Computed values

formula, space group, theory, result
Ba3P3I2, Pnma, r2SCAN+rVV10, "Drude plasma frequency 1.23 eV; vF,rms 3.44 ×10⁵ m/s; figure of merit ρ0λ 114 ×10⁻¹⁶ Ω m²; min. plasma freq. 0.11 eV; largest intraband plasma frequency 2.03 eV; ρλ along the most favorable axis 41.2 ×10⁻¹⁶ Ω m²"
tetragonal Y3BC3, "P4/mmm, No. 123", r²SCAN, "Drude plasma frequency 1.99 eV; vF,rms 3.85 ×10⁵ m/s; figure of merit ρ0λ 50.6 ×10⁻¹⁶ Ω m²; min. plasma freq. 1.90 eV; largest intraband plasma frequency 2.16 eV; ρλ along the most favorable axis 42.3 ×10⁻¹⁶ Ω m²"
cubic Cr3Ni intermetallic, "Pm-3n, No. 223", r²SCAN, "Drude plasma frequency 2.24 eV; vF,rms 1.92 ×10⁵ m/s; figure of merit ρ0λ 19.7 ×10⁻¹⁶ Ω m²"
orthorhombic Ti3Pd2Al3 intermetallic, "Immm, No. 71", r²SCAN, "Drude plasma frequency 2.53 eV; vF,rms 2.77 ×10⁵ m/s; figure of merit ρ0λ 23.4 ×10⁻¹⁶ Ω m²; min. plasma freq. 2.06 eV; largest intraband plasma frequency 3.12 eV; ρλ along the most favorable axis 15.9 ×10⁻¹⁶ Ω m²"
hexagonal Pd2La2GeP, "P-6m2, No. 187", r²SCAN, "Drude plasma frequency 3.15 eV; vF,rms 4.02 ×10⁵ m/s; figure of merit ρ0λ 25.9 ×10⁻¹⁶ Ω m²; min. plasma freq. 1.15 eV; largest intraband plasma frequency 3.77 eV; ρλ along the most favorable axis 19.9 ×10⁻¹⁶ Ω m²"
tetragonal BaAg2As2 (barium silver arsenide), "I4/mmm, No. 139", r²SCAN, "Drude plasma frequency 2.50 eV; vF,rms 4.25 ×10⁵ m/s; figure of merit ρ0λ 38.1 ×10⁻¹⁶ Ω m²; min. plasma freq. 2.30 eV; largest intraband plasma frequency 2.84 eV; ρλ along the most favorable axis 26.3 ×10⁻¹⁶ Ω m²"
tetragonal BaCuGaGe2 (barium copper gallium germanide), "I-4m2, No. 119", r²SCAN, "Drude plasma frequency 3.00 eV; vF,rms 6.28 ×10⁵ m/s; figure of merit ρ0λ 36.8 ×10⁻¹⁶ Ω m²; min. plasma freq. 2.64 eV; largest intraband plasma frequency 3.17 eV; ρλ along the most favorable axis 34.0 ×10⁻¹⁶ Ω m²"
SrCePd2Sn4, Amm2, r²SCAN, "Drude plasma frequency 3.65 eV; vF,rms 5.82 ×10⁵ m/s; figure of merit ρ0λ 22.7 ×10⁻¹⁶ Ω m²; min. plasma freq. 2.72 eV; largest intraband plasma frequency 4.09 eV; ρλ along the most favorable axis 17.7 ×10⁻¹⁶ Ω m²"
tetragonal Ta6MoPt intermetallic, "I4/mmm, No. 139", r²SCAN, "Drude plasma frequency 4.62 eV; vF,rms 4.93 ×10⁵ m/s; figure of merit ρ0λ 13.6 ×10⁻¹⁶ Ω m²; min. plasma freq. 3.79 eV; largest intraband plasma frequency 4.99 eV; ρλ along the most favorable axis 11.7 ×10⁻¹⁶ Ω m²"
tetragonal LaMg6Si2 (lanthanum magnesium silicide), "P4/mmm, No. 123", r²SCAN, "Drude plasma frequency 3.62 eV; vF,rms 6.44 ×10⁵ m/s; figure of merit ρ0λ 26.6 ×10⁻¹⁶ Ω m²; min. plasma freq. 3.57 eV; largest intraband plasma frequency 3.72 eV; ρλ along the most favorable axis 24.0 ×10⁻¹⁶ Ω m²"
Sc3IrZn2, Cmmm, r²SCAN, "Drude plasma frequency 3.98 eV; vF,rms 4.29 ×10⁵ m/s; figure of merit ρ0λ 13.9 ×10⁻¹⁶ Ω m²; min. plasma freq. 3.37 eV; largest intraband plasma frequency 4.38 eV; ρλ along the most favorable axis 11.5 ×10⁻¹⁶ Ω m²"
hexagonal RbAmO2 (rubidium americium oxide), "P63/mmc, No. 194", r²SCAN, "Drude plasma frequency 0.30 eV; vF,rms 0.84 ×10⁵ m/s; figure of merit ρ0λ 497 ×10⁻¹⁶ Ω m²; min. plasma freq. 0.12 eV; largest intraband plasma frequency 0.36 eV; ρλ along the most favorable axis 360 ×10⁻¹⁶ Ω m²"
Sc2Cr4Ni3C3, C2/c, r²SCAN, "Drude plasma frequency 1.95 eV; vF,rms 1.63 ×10⁵ m/s; figure of merit ρ0λ 23.0 ×10⁻¹⁶ Ω m²; min. plasma freq. 1.36 eV; largest intraband plasma frequency 2.25 eV; ρλ along the most favorable axis 18.5 ×10⁻¹⁶ Ω m²"
orthorhombic Pd8CuGa2 intermetallic, "Immm, No. 71", r²SCAN, "Drude plasma frequency 4.12 eV; vF,rms 4.23 ×10⁵ m/s; figure of merit ρ0λ 14.1 ×10⁻¹⁶ Ω m²; min. plasma freq. 4.11 eV; largest intraband plasma frequency 4.12 eV; ρλ along the most favorable axis 13.4 ×10⁻¹⁶ Ω m²"
tetragonal La2Rh4AuSb3 (lanthanum rhodium gold antimonide), "P-4m2, No. 115", r²SCAN, "Drude plasma frequency 3.08 eV; vF,rms 4.26 ×10⁵ m/s; figure of merit ρ0λ 24.0 ×10⁻¹⁶ Ω m²; min. plasma freq. 2.15 eV; largest intraband plasma frequency 3.45 eV; ρλ along the most favorable axis 18.6 ×10⁻¹⁶ Ω m²"
tetragonal Ta2NiRh intermetallic, "I4/mmm, No. 139", r²SCAN, "Drude plasma frequency 6.17 eV; vF,rms 5.50 ×10⁵ m/s; figure of merit ρ0λ 7.56 ×10⁻¹⁶ Ω m²; min. plasma freq. 6.01 eV; largest intraband plasma frequency 6.48 eV; ρλ along the most favorable axis 6.86 ×10⁻¹⁶ Ω m²"
tetragonal MgIr2Ge (magnesium iridium germanide), "P4/mmm, No. 123", r²SCAN, "Drude plasma frequency 4.18 eV; vF,rms 5.57 ×10⁵ m/s; figure of merit ρ0λ 20.6 ×10⁻¹⁶ Ω m²; min. plasma freq. 3.96 eV; largest intraband plasma frequency 4.60 eV; ρλ along the most favorable axis 14.9 ×10⁻¹⁶ Ω m²"
Nb2CSb2, R-3m, r2SCAN+rVV10, "Drude plasma frequency 4.83 eV; vF,rms 6.42 ×10⁵ m/s; figure of merit ρ0λ 14.9 ×10⁻¹⁶ Ω m²; min. plasma freq. 1.24 eV; largest intraband plasma frequency 5.85 eV; ρλ along the most favorable axis 10.3 ×10⁻¹⁶ Ω m²"
tetragonal Mn3Ni12In intermetallic, "P4/mmm, No. 123", r²SCAN, "Drude plasma frequency 4.44 eV; vF,rms 4.27 ×10⁵ m/s; figure of merit ρ0λ 12.6 ×10⁻¹⁶ Ω m²; min. plasma freq. 3.88 eV; largest intraband plasma frequency 4.70 eV; ρλ along the most favorable axis 10.8 ×10⁻¹⁶ Ω m²"
LaPt2In2, P21/m, r²SCAN, "Drude plasma frequency 3.15 eV; vF,rms 4.72 ×10⁵ m/s; figure of merit ρ0λ 25.2 ×10⁻¹⁶ Ω m²; min. plasma freq. 1.58 eV; largest intraband plasma frequency 4.71 eV; ρλ along the most favorable axis 11.9 ×10⁻¹⁶ Ω m²"
ZrRh2, C2/m, r²SCAN, "Drude plasma frequency 4.19 eV; vF,rms 3.79 ×10⁵ m/s; figure of merit ρ0λ 11.6 ×10⁻¹⁶ Ω m²; min. plasma freq. 3.53 eV; largest intraband plasma frequency 4.60 eV; ρλ along the most favorable axis 9.44 ×10⁻¹⁶ Ω m²"
Mg2Rh3Te, P-3m1, r²SCAN, "Drude plasma frequency 3.45 eV; vF,rms 3.68 ×10⁵ m/s; figure of merit ρ0λ 16.9 ×10⁻¹⁶ Ω m²; min. plasma freq. 3.38 eV; largest intraband plasma frequency 3.57 eV; ρλ along the most favorable axis 16.4 ×10⁻¹⁶ Ω m²"
La2Rh4PtGe3, P-4m2, r²SCAN, "Drude plasma frequency 3.19 eV; vF,rms 3.61 ×10⁵ m/s; figure of merit ρ0λ 18.4 ×10⁻¹⁶ Ω m²; min. plasma freq. 1.68 eV; largest intraband plasma frequency 3.73 eV; ρλ along the most favorable axis 13.9 ×10⁻¹⁶ Ω m²"
orthorhombic CaPdGe2 (calcium palladium germanide), "Immm, No. 71", r²SCAN, "Drude plasma frequency 3.39 eV; vF,rms 5.00 ×10⁵ m/s; figure of merit ρ0λ 23.7 ×10⁻¹⁶ Ω m²; min. plasma freq. 2.06 eV; largest intraband plasma frequency 4.75 eV; ρλ along the most favorable axis 12.7 ×10⁻¹⁶ Ω m²"